Within TPSSh, Rb₂MgZnF₆ [#225] is found to have a unit cell volume of 555.2 Å³ and a number of formula units Z of 4. In₄Al₃GaP₆As₂ [#6] was studied in PBE, where its unit cell volume equals 387.9 Å³ and its number of formula units Z equals 1. Within optB86b-vdW, 4H-PbI2 [P63mc] is found to have a unit cell volume of 253.6 Å³ and a number of atoms in the cell of 6. Within LDA, Pb₃S₂Te [#139] is found to have a unit cell volume (Z = 2) of 332.0 Å³. GaAl₃N₄ [#160] was studied in r²SCAN, where its unit cell volume (hexagonal axes) equals 256.0 Å³, its number of formula units Z equals 3 and its volume per atom equals 10.67 Å³. Sr₂GaNbO₆ [#87] was studied in LDA, where its unit cell volume equals 236.4 Å³ and its number of formula units Z equals 2. Ti3Co2Ni [C2/c] was studied in r²SCAN, where its unit cell volume equals 317.6 Å³ and its number of formula units Z equals 4. Within r²SCAN, CaGa₂SiO₆ [#5] is found to have a unit cell volume of 446.0 Å³ and a number of atoms in the cell of 40. Within PBE, WC-type CrC is found to have a unit cell volume of 16.60 Å³ and a number of atoms in the cell of 2. Within r²SCAN, CaLaInSn [#38] is found to have a unit cell volume (Z = 2) of 254.2 Å³. Within PBEsol, bcc Fe [#229] is found to have a unit cell volume (2 atoms) of 21.97 Å³ and a volume per atom of 10.99 Å³. LuSc₃In₂F₁₄ [#44] was studied in PBEsol, where its unit cell volume (40 atoms) equals 585.7 Å³. Ta₂CTe₂ [#164] was studied in r²SCAN+rVV10, where its unit cell volume (5 atoms) equals 98.65 Å³. Within MACE-MPA-0 (machine-learned potential), MgSn₂O₃ [#36] is found to have a unit cell volume (Z = 4) of 438.8 Å³ and a volume per atom of 18.28 Å³. Within CHGNet 0.3.0 (machine-learned potential), arsenopyrite-type IrN₂ (remark: doubtful) is found to have a unit cell volume (Z = 4) of 111.3 Å³ and a volume per atom of 9.278 Å³. Ac₂PH₂Br [#164] was studied in r²SCAN, where its unit cell volume equals 135.3 Å³ and its number of atoms in the cell equals 6. hexagonal Li3P [P63/mmc] was studied in PBEsol, where its unit cell volume (Z = 2) equals 117.1 Å³. Within r²SCAN, Cd₅S₂SeTe₂ [#119] is found to have a unit cell volume of 595.1 Å³ and a number of formula units Z of 2. LiNO₃ [#167] was studied in BLYP, where its unit cell volume (hexagonal axes) equals 311.4 Å³ and its number of formula units Z equals 6. Li2BaCaN2 [Pmn21] was studied in r²SCAN, where its unit cell volume (12 atoms) equals 195.1 Å³. Within r²SCAN+U+rVV10, Mn₂WO₇ [#14] is found to have a unit cell volume (40 atoms) of 399.6 Å³. Within PET-OMAD-S (machine-learned potential), NbMoAs₂ [#25] is found to have a unit cell volume of 65.55 Å³ and a number of atoms in the cell of 4. Within r²SCAN, Y₄RuTe [#62] is found to have a unit cell volume of 641.0 Å³ and a number of formula units Z of 4. NbWSe₄ [#164] was studied in r²SCAN+D3(BJ), where its unit cell volume (Z = 2) equals 255.4 Å³. Within r²SCAN0, Al2Ge2O7 [C2/c] is found to have a unit cell volume (44 atoms) of 495.9 Å³ and a volume per atom of 11.27 Å³. Ba₂ScBiPb₂O₉ [#65] was studied in MACE-MPA-0 (machine-learned potential), where its unit cell volume equals 465.7 Å³ and its number of formula units Z equals 2. Hf₂Ge [#140] was studied in PBEsol, where its unit cell volume (12 atoms) equals 225.4 Å³. Within PBEsol, Cu₂CdGeS₄ [#121] is found to have a unit cell volume of 309.5 Å³ and a number of formula units Z of 2. PdO2 [P-3m1] was studied in r²SCAN+rVV10, where its unit cell volume equals 33.36 Å³ and its number of atoms in the cell equals 3. Ta₂Nb₂Tc [#139] was studied in r²SCAN, where its unit cell volume equals 171.1 Å³ and its number of formula units Z equals 2. CaTiFe3P3 [P4/nmm] was studied in r²SCAN+rVV10, where its unit cell volume equals 233.6 Å³, its number of atoms in the cell equals 16 and its volume per atom equals 14.60 Å³. Within r²SCAN, Tl₂TaSI₅ [#107] is found to have a unit cell volume (Z = 2) of 691.7 Å³ and a volume per atom of 38.43 Å³.